[r2SCAN+rVV10] I-42d CuBSe2(101) on R3c BiAlO3(11-20): minimum interfacial distance = 1.35 Å
[r2SCAN+rVV10] cubic Mo3Ga(110) on top of cubic BaSnO3(110): minimum interfacial distance = 1.88 Å, potential step due to the interface dipole = -0.67 eV
[r2SCAN+rVV10] hexagonal Nb2GaC(0001) on top of cubic BaO(100): minimum interfacial distance = 2.06 Å, potential step due to the interface dipole = 3.92 eV
[r2SCAN+rVV10] hexagonal Tb(0001) on top of tetragonal MgF2(100): minimum interfacial distance = 2.25 Å, potential step due to the interface dipole = -0.57 eV
[r2SCAN+rVV10] R-3m PtCoO2(01-12) on F-43m BP(111)B: minimum interfacial distance = 1.44 Å, potential step due to the interface dipole = -0.16 eV
[r2SCAN+rVV10] hexagonal La10Si8O3(10-10) on top of monoclinic SrNb2O6(101): minimum interfacial distance = 2.03 Å, potential step due to the interface dipole = -1.65 eV
[r2SCAN+rVV10] β′-NbRu(101) on top of orthorhombic GeSe(100): minimum interfacial distance = 2.41 Å, potential step due to the interface dipole = 0.376 eV